crystal  symmetry  case  method  remark  result
Ga$_{2}$Ir$_{3}$Fe$_{3}$Ti$_{3}$Ge  #44  double counting: fixed, bands: pbesol, kelvin: 600  PBEsol+DMFT at 600 K with a fixed double counting  -  magnetic-ion contribution to the states at the poorer edge of the DMFT gap (0 if there is no gap or a wide band sets it) 0.00 %
LaO2  P-1  -  DFT (PBEsol)  -  D(E) averaged from about 0.2 eV below to about 0.2 eV above E$_{F}$ 0.777 states/eV per atom
Tc$_{3}$Li$_{6}$N$_{6}$HF$_{2}$  #193  (0001) face  DFT (r2SCAN)  -  surface energy σ 0.0 J m-2
CuBe2GaSe4  I-4  -  the Bethe-Salpeter equation for an X-ray absorption spectrum (on r2SCAN's bands)  at one of Be's 2 sites  Be K-edge XANES first-peak cross section (BSE) 9.90 Mb
AgNaO  #139  at 300 K  DFT (r2SCAN)  -  median phonon MFP for thermal transport 33 nm; κ-weighted median phonon speed 1.9 km s⁻¹; median lifetime of heat-carrying phonons 17 ps
Y4Bi2N  I4/mmm  -  r2SCAN+rVV10  -  mean ε2 over 800–2500 nm (interband only, no Drude term) 21
W$_{2}$Ce$_{2}$N$_{5}$H  #38  -  DFT (r2SCAN)  -  electric field gradient V$_{zz}$ at W 34.4 ×10²¹ V/m²; EFG asymmetry parameter η at the W site 0.06; electric field gradient V$_{zz}$ at H 0.68 ×10²¹ V/m²; EFG asymmetry parameter η at the H site 0.01; magnitude of e²qQ/h at the H site 0.047 MHz; highest pure quadrupole resonance frequency of hydrogen 0.035 MHz
ReTm$_{2}$C$_{2}$  #62  -  DFT (r2SCAN)  -  enthalpy of formation -0.6 eV atom⁻¹
CuLaBaSeS$_{2}$  #63  -  r2SCAN+rVV10  -  valence-band separation E$_{v1}$ − E$_{v2}$ 0.02 eV
Au$_{2}$Se  #224  -  hybrid DFT (HSE06)  -  calculated lowest direct bandgap 2.90 eV; calculated band gap in the presence of spin-orbit coupling 2.62 eV; calculated minimum vertical band gap in the presence of SOC 2.62 eV
Pu2ScNa3S6  C2/m, monoclinic  -  r2SCAN shifted to the HSE06 gap  -  refractive index extrapolated to infinite wavelength 2.27; high-frequency dielectric constant 5.13; index of refraction at 589 nm 2.42; double refraction at long wavelengths 0.249; birefringence Δn at 589 nm 0.366; direct absorption onset at α = 1 μm⁻¹ 2.50 eV
CuPt$_{5}$La$_{6}$  #2  -  DFT (r2SCAN)  -  calculated band gap 0.0 eV
wurtzite boron phosphide  -  +1.6% uniaxial strain along [0001]  DFT (LDA)  -  energy difference ΔE with respect to the unstrained lattice 3.814 meV/atom; uniaxial stress σ (positive in tension) 7.331 GPa
Al$_{3}$Cu$_{3}$Ni$_{2}$  #189  (10$\bar{1}$0) face, 11.2 Å film  DFT (PBEsol)  -  surface energy σ 2.1 J m-2
Ag$_{8}$ScZr  #83  -  HISS  -  calculated band gap 0.0 eV
CoIr2In3  P-3m1  -  DFT (PBEsol)  -  mass density 13.57 g cm⁻³; average nearest-neighbor distance ⟨d$_{NN}$⟩ 2.727 Å; cell parameter a 4.492 Å; cell parameter along the c axis 5.518 Å; mean distance between the iridium site and the 14 closest atoms 2.939 Å